Computed values

Zn5As2S10 [C2, monoclinic] was studied in r²SCAN, where its volumetric mass density equals 3.61 g/cm^3 and its atomisation energy per atom equals 3.05 eV per atom.